revPBE run on antifluorite Li2S [Fm-3m] finished: calculated minimum vertical band gap = 4.202 eV